First-principles data

Compound  Symmetry  Theory  Result
CaMgSe2  Cmcm  r2SCAN+rVV10  electric field gradient Vzz at Ca -0.57 ×10²¹ V/m²; electric field gradient asymmetry η at the calcium nucleus 0.82; magnitude of CQ(Ca) 0.562 MHz; highest-frequency Ca NQR line 0.112 MHz; electric field gradient Vzz at Mg -1.37 ×10²¹ V/m²; electric field gradient asymmetry η at the magnesium nucleus 0.05
Ca2Au3Zn4Al  P-4m2  r²SCAN  electric field gradient Vzz at Ca 1.65 ×10²¹ V/m²; electric field gradient asymmetry η at the calcium nucleus 0.13; magnitude of CQ(Ca) 1.63 MHz; highest-frequency Ca NQR line 0.349 MHz; electric field gradient Vzz at Al -1.12 ×10²¹ V/m²; electric field gradient asymmetry η at the aluminum nucleus 0.00
Tl4Y3ScS8  R-3m  r2SCAN+rVV10  electric field gradient Vzz at Y 2.13 ×10²¹ V/m²; electric field gradient asymmetry η at the yttrium nucleus 0.23; electric field gradient Vzz at Sc 0.25 ×10²¹ V/m²; electric field gradient asymmetry η at the scandium nucleus 0.00; magnitude of CQ(Sc) 1.35 MHz; highest-frequency Sc NQR line 0.290 MHz
Cu2CoBr5  Cm  r2SCAN+U+rVV10  electric field gradient Vzz at Cu -5.44 ×10²¹ V/m²; electric field gradient asymmetry η at the copper nucleus 0.54; magnitude of CQ(Cu) 28.9 MHz; highest-frequency Cu NQR line 15.1 MHz; electric field gradient Vzz at Co 1.04 ×10²¹ V/m²; electric field gradient asymmetry η at the cobalt nucleus 0.20
MgFeGeO4  Imma  r2SCAN+U  electric field gradient Vzz at Mg 0.95 ×10²¹ V/m²; electric field gradient asymmetry η at the magnesium nucleus 0.15; magnitude of CQ(Mg) 4.55 MHz; highest-frequency Mg NQR line 1.36 MHz; electric field gradient Vzz at Fe -17.0 ×10²¹ V/m²; electric field gradient asymmetry η at the iron nucleus 0.44
Li8PoO6  R-3  r²SCAN  electric field gradient Vzz at Po -0.86 ×10²¹ V/m²; electric field gradient asymmetry η at the polonium nucleus 0.00; electric field gradient Vzz at O 3.31 ×10²¹ V/m²; electric field gradient asymmetry η at the oxygen nucleus 0.23; magnitude of CQ(O) 2.05 MHz; highest-frequency O NQR line 0.609 MHz
Rb2TaSeCl5  I4mm  r2SCAN+rVV10  electric field gradient Vzz at Rb 1.39 ×10²¹ V/m²; electric field gradient asymmetry η at the rubidium nucleus 0.12; magnitude of CQ(Rb) 4.50 MHz; highest-frequency Rb NQR line 2.26 MHz; electric field gradient Vzz at Ta -15.2 ×10²¹ V/m²; electric field gradient asymmetry η at the tantalum nucleus 0.00
ScPdZn4  F-43m  r²SCAN  electric field gradient Vzz at Sc 0.00 ×10²¹ V/m²; electric field gradient Vzz at Pd 0.00 ×10²¹ V/m²; electric field gradient Vzz at Zn -1.90 ×10²¹ V/m²; electric field gradient asymmetry η at the zinc nucleus 0.00; magnitude of CQ(Zn) 5.60 MHz; highest-frequency Zn NQR line 1.68 MHz
CaAu2ZnGa2  P-3m1  r²SCAN  electric field gradient Vzz at Ca -0.61 ×10²¹ V/m²; electric field gradient asymmetry η at the calcium nucleus 0.00; magnitude of CQ(Ca) 0.607 MHz; highest-frequency Ca NQR line 0.130 MHz; electric field gradient Vzz at Zn 1.89 ×10²¹ V/m²; electric field gradient asymmetry η at the zinc nucleus 0.00
RhPt2Al4  R-3m  r²SCAN  electric field gradient Vzz at Rh 2.10 ×10²¹ V/m²; electric field gradient asymmetry η at the rhodium nucleus 0.00
BaPdZn2  R-3m  r²SCAN  electric field gradient Vzz at Ba -10.9 ×10²¹ V/m²; electric field gradient asymmetry η at the barium nucleus 0.00; magnitude of CQ(Ba) 62.2 MHz; highest-frequency Ba NQR line 31.1 MHz; electric field gradient Vzz at Pd 5.98 ×10²¹ V/m²; electric field gradient asymmetry η at the palladium nucleus 0.00
C21H14ClFO2  P-1  r2SCAN+rVV10  electric field gradient Vzz at Cl 34.7 ×10²¹ V/m²; electric field gradient asymmetry η at the chlorine nucleus 0.17; magnitude of CQ(Cl) 68.5 MHz; highest-frequency Cl NQR line 34.4 MHz; electric field gradient Vzz at F 27.5 ×10²¹ V/m²; electric field gradient asymmetry η at the fluorine nucleus 0.20
Ti4Mn3Co  P4/mmm  r²SCAN  electric field gradient Vzz at Co -2.28 ×10²¹ V/m²; electric field gradient asymmetry η at the cobalt nucleus 0.00; magnitude of CQ(Co) 23.2 MHz; highest-frequency Co NQR line 4.96 MHz
FeNiSn4  P4/mcc  r²SCAN  electric field gradient Vzz at Sn -9.78 ×10²¹ V/m²; electric field gradient asymmetry η at the tin nucleus 0.21
LaRhBi  P-62m  r²SCAN  electric field gradient Vzz at La -2.33 ×10²¹ V/m²; electric field gradient asymmetry η at the lanthanum nucleus 0.46; magnitude of CQ(La) 11.6 MHz; highest-frequency La NQR line 2.43 MHz; electric field gradient Vzz at Bi 26.2 ×10²¹ V/m²; electric field gradient asymmetry η at the bismuth nucleus 0.34
RaHg2F8  I422  r²SCAN  electric field gradient Vzz at Ra -29.0 ×10²¹ V/m²; electric field gradient asymmetry η at the radium nucleus 0.00; electric field gradient Vzz at F 18.4 ×10²¹ V/m²; electric field gradient asymmetry η at the fluorine nucleus 0.11
V9GaGe2  Pmmm  r²SCAN  electric field gradient Vzz at Ga 0.51 ×10²¹ V/m²; electric field gradient asymmetry η at the gallium nucleus 0.72; magnitude of CQ(Ga) 2.13 MHz; highest-frequency Ga NQR line 1.15 MHz
ZrCo2Ga3  Cmcm  r²SCAN  electric field gradient Vzz at Zr 7.47 ×10²¹ V/m²; electric field gradient asymmetry η at the zirconium nucleus 0.89; magnitude of CQ(Zr) 31.8 MHz; highest-frequency Zr NQR line 8.56 MHz; electric field gradient Vzz at Co 0.97 ×10²¹ V/m²; electric field gradient asymmetry η at the cobalt nucleus 0.59
CaZrCl6  C2/m  r2SCAN+rVV10  electric field gradient Vzz at Ca -1.49 ×10²¹ V/m²; electric field gradient asymmetry η at the calcium nucleus 0.08; magnitude of CQ(Ca) 1.47 MHz; highest-frequency Ca NQR line 0.315 MHz; electric field gradient Vzz at Zr -1.16 ×10²¹ V/m²; electric field gradient asymmetry η at the zirconium nucleus 0.20
Pu2SiO5  C2/c  r2SCAN+U  electric field gradient Vzz at Si 0.88 ×10²¹ V/m²; electric field gradient asymmetry η at the silicon nucleus 0.59
BaNb4O6  P4/mmm  r²SCAN  electric field gradient Vzz at Ba 0.49 ×10²¹ V/m²; electric field gradient asymmetry η at the barium nucleus 0.00; magnitude of CQ(Ba) 2.81 MHz; highest-frequency Ba NQR line 1.41 MHz
Cs2BaPbSb2  Pmc21  r2SCAN+rVV10  electric field gradient Vzz at Ba 11.3 ×10²¹ V/m²; electric field gradient asymmetry η at the barium nucleus 0.15; magnitude of CQ(Ba) 64.4 MHz; highest-frequency Ba NQR line 32.3 MHz; electric field gradient Vzz at Pb -23.6 ×10²¹ V/m²; electric field gradient asymmetry η at the lead nucleus 0.00
CsNpNbO6  Imma  r2SCAN+U  electric field gradient Vzz at Cs -0.68 ×10²¹ V/m²; electric field gradient asymmetry η at the cesium nucleus 0.48; magnitude of CQ(Cs) 0.057 MHz; highest-frequency Cs NQR line 0.012 MHz; electric field gradient Vzz at Nb -8.26 ×10²¹ V/m²; electric field gradient asymmetry η at the niobium nucleus 0.09
Y2Pd4InGe3  P-4m2  r²SCAN  electric field gradient Vzz at Y 2.93 ×10²¹ V/m²; electric field gradient asymmetry η at the yttrium nucleus 0.68; electric field gradient Vzz at In -9.91 ×10²¹ V/m²; electric field gradient asymmetry η at the indium nucleus 0.00; magnitude of CQ(In) 185 MHz; highest-frequency In NQR line 30.8 MHz